Simulation summary

formula; symmetry; theory; density [g/cm³]; energy above competing phases [meV/atom]; states at Fermi level [per eV per atom]
TaZnGa2; P4/mmm, #123; GGA-PBEsol; 10.60; 98; 0.47